We ran PET-OMAD-S (machine-learned potential) on BaSrSnGe in C2 and found that its unit cell volume is 264.4 Å³ and its number of atoms in the cell is 8. When Ti2AlN MAX phase is calculated with r²SCAN, the unit cell volume is 104.5 Å³ and the number of atoms in the cell is 8. We ran r2SCAN+rVV10 on AgSbTe in C2/m and found that its cell volume V (Z = 4) is 334.3 Å³ and its volume per atom is 27.86 Å³. We ran PBEsol on YGa2 in P6/mmm and found that its volume of the unit cell is 60.54 Å³ and its number of atoms in the cell is 3. When PbSn4O9 in C2 is calculated with r2SCAN+rVV10, the unit cell volume (Z = 2) is 432.1 Å³ and the volume per atom is 15.43 Å³. When C18H20N2S2 in P-1 is calculated with r2SCAN+rVV10, the unit cell volume is 387.2 Å³ and the number of atoms in the cell is 42. When Sc2PdO3S in P-6m2 is calculated with PBEsol, the unit cell volume is 100.2 Å³ and the number of atoms in the cell is 7. When elemental sulfur in P3121 is calculated with r2SCAN+D4, the unit cell volume is 76.03 Å³, the number of atoms in the cell is 3 and the volume per atom is 25.34 Å³. When TiCuAl4 in P4/mmm is calculated with EAM (force field) (remark: doubtful: it relaxed to a cell whose proportions differ from the given one's by over 8%), the unit cell volume (Z = 1) is 114.2 Å³. We ran BLYP on BiCdO2Cl in P21/m (remark: it relaxed far from the starting structure) and found that its unit cell volume is 228.0 Å³ and its number of formula units Z is 2. When Ba8Zr3Ta4O24 in Cmmm is calculated with r²SCAN, the volume of the conventional unit cell is 1150 Å³ and the number of formula units Z is 2. We ran PBEsol on AgNaBr2 in R-3m and found that its unit cell volume (hexagonal axes) is 292.9 Å³ and its number of atoms in the cell is 12.